| Crystal | Space group | System | Method | Remark | Result |
|---|---|---|---|---|---|
| orthorhombic AgAuGa$_2$S$_4$ | P222$_1$, orthorhombic | 2:2 superlattice | GGA-PBEsol | doubtful: the gap is so narrow that the bands may be inverted | m$_e$* 0.07 m_e |
| ScAl$_3$/c-BN(001) | - | - | r2SCAN with HSE06 band edges | this method failed its lab check | n-type barrier height 2.90 eV; p-type barrier height 2.88 eV |
| orthorhombic YMnGaO$_5$ | Pbam, orthorhombic | 300 K | r2SCAN+U | - | size of cubic forces relative to harmonic forces in per cent for classical thermal motion 13; Γ$_{4ph}$ as a percentage of Γ$_{total}$ for heat-carrying phonons 3; percentage contribution of tunneling to thermal conductivity 5 |
| monoclinic Ca$_2$HfVSb$_4$ | P2/m, monoclinic | fixed Ca$_2$HfZrSb$_4$ cell | HSE | - | magnetic moment 0.23 μB/atom |
| TiNbV | P4/nmm | - | r²SCAN | - | bulk modulus 127 GPa |
| orthorhombic LaI$_3$ | Cmcm, orthorhombic | n-type conduction | HSE06 + spin-orbit coupling | - | (PF/τ)_max (600 K) 12 ×10¹⁰ W/(m K² s); (PF/τ)_max (900 K) 21 ×10¹⁰ W/(m K² s) |
| tetragonal SrScPd | P4/nmm, tetragonal | - | r²SCAN | - | cell volume per atom 28.0 Å³/atom |
| cubic ScRh$_3$C | Pm$\bar{3}$m, cubic | - | HSE06 + spin-orbit coupling | - | σ/τ (undoped, 300 K) 7.5 ×10¹⁸ per Ω m s; σ/τ (undoped, 600 K) 12 ×10¹⁸ per Ω m s; σ/τ (undoped, 900 K) 20 ×10¹⁸ per Ω m s |
| orthorhombic Ca$_2$LaPd | Pnma, orthorhombic | - | r²SCAN | - | magnetic moment 0.15 μB/atom |
| CaLa3Te4 | Cmmm | neutral Te vacancy (next to 2 Ca and 4 La), 32-atom cell, from the pure elements | SevenNet-0 (machine-learned potential) | - | ΔE$_f$ 3.99 eV |
| YMo2Si2C | P4/mmm | - | r²SCAN | - | average Y Bader charge 1.78 e; average Mo Bader charge 0.56 e; average Si Bader charge -0.68 e; average C Bader charge -1.55 e |
| SrTa2O6 | P-31m | holes | r2SCAN + spin-orbit coupling | - | absolute Seebeck coefficient S(T = 900 K) at doping level N = 1e+18 cm⁻³ 856 uV/K; absolute Seebeck coefficient S(T = 900 K) at doping level N = 1e+19 cm⁻³ 658 uV/K; absolute Seebeck coefficient S(T = 900 K) at doping level N = 1e+20 cm⁻³ 459 uV/K; absolute Seebeck coefficient S(T = 900 K) at doping level N = 1e+21 cm⁻³ 262 uV/K |
| rhombohedral Mo$_3$S$_4$ | R$\bar{3}$, rhombohedral | - | r²SCAN | - | root-mean-square displacement of molybdenum along the c axis at 298 K 0.075 Å; Mo RMS displacement ⊥ c at 298 K 0.075 Å; root-mean-square displacement of sulfur along the c axis at 298 K 0.084 Å; S RMS displacement ⊥ c at 298 K 0.087 Å |
| rhombohedral Ca$_8$AsP$_3$I$_4$ | R$\bar{3}$m, rhombohedral | substitutional Mn impurity at the Ca site (MnCa), 18h site at (0.16, 0.84, 0.6) | r2SCAN+rVV10 with HSE06 band edges | - | emission linewidth at room temperature for electron capture by the +1 charge state 0.34 eV |
| triclinic Na$_2$NiVS$_4$ | P$\bar{1}$, triclinic | - | r2SCAN shifted to the HSE06 gap | - | refractive index in the long-wavelength limit 2.35; ε$_{inf}$ 5.53; 589 nm refractive index 2.59; optical birefringence (λ → ∞) 0.462; optical anisotropy Δn (589 nm) 0.629; direct optical absorption onset E$_{onset}$ at 1 μm⁻¹ 2.30 eV |
| Mo2IrB2 | Pnnm | - | r²SCAN | - | G-modulus 156 GPa; tensile modulus 403 GPa; Poisson ratio 0.29; theoretical density 12 g/cm3; bulk modulus under hydrostatic loading 326 GPa; universal elastic anisotropy (A$_U$) 0.41 |